First-principles data

r²SCAN+rVV10 with HSE06 band edges predicts that v_Zn in ordered Mg0.5Zn0.5Se [Pmc2_1, no. 26] has an unpaired electron number in the q = +2 state of 0.00, an unpaired electron number in the q = -1 state of 1 and an unpaired electron number in the q = -2 state of 0.00.
r2SCAN predicts that Rb2LiAlF6 [P-3m1, no. 164] (biaxial ε_∥ = -3%, (11-20) plane) (remark: without LO-TO splitting) has a highest optical phonon frequency at Γ of 754 cm⁻¹.
r2SCAN gives SrScIn [P6_3/mmc, no. 194] a Bader partial charge averaged over Sr sites of 1.21 e, a Bader partial charge averaged over Sc sites of 1.18 e and a Bader partial charge averaged over In sites of -2.39 e.
r2SCAN predicts that 8H-carborundum (ε_[1-100] = +3%, uniaxial) has an elastic strain energy of 13.90 meV atom⁻¹ and a uniaxial tensile stress (negative in compression) of 14.22 GPa.
r²SCAN+rVV10 predicts that MnTh2Se5 [C2/c, no. 15] has a magnitude of the spin contribution to the manganese magnetic moment in the presence of SOC of 4.30 μ_B.
HSE06 gives MgMn2(PO4)2F2 [P1, no. 1] a calculated direct band gap of 3.21 eV.
r2SCAN predicts that La2Mo3O12 [C2/c] has a √⟨u²⟩ per Cartesian component for La at 298 K of 0.084 angstrom, a √⟨u²⟩ per Cartesian component for Mo at 298 K of 0.093 angstrom and a √⟨u²⟩ per Cartesian component for O at 298 K of 0.117 angstrom.
rVV10 gives CdI2-type silicon(IV) sulfide (biaxial ε_∥ = +3%, (0001) plane) a min. optical phonon freq. at Γ (imag. as negative) of 218.4 cm⁻¹.
r2SCAN predicts that Hf10CuSb5 [I422, no. 97] has a Sb 5p orbital occupancy per atom of 3.5 and an occupied Sb 5p band center relative to the Fermi level of -4.15 eV.
r²SCAN + spin-orbit coupling predicts that valence-band holes in AgZnRhF6 [P-31c, no. 163] (remark: The holes are so heavy that they may hop rather than move in bands, which the calculation assumes) has a maximum S²σ/τ at room temperature of 12 ×10¹⁰ W/(m K² s), a maximum S²σ/τ at 600 K of 14 ×10¹⁰ W/(m K² s) and a maximum S²σ/τ at 900 K of 14 ×10¹⁰ W/(m K² s).
r2SCAN predicts that Ti2Fe2Ir2ZnAl [P-4m2, no. 115] has a d ln M/d ln V of 4.56 and an inverse volume compressibility of 190 GPa.
r2SCAN gives Y2Co3Sn5 [Cmc2_1, no. 36] an enthalpy of formation of -0.30 eV per atom.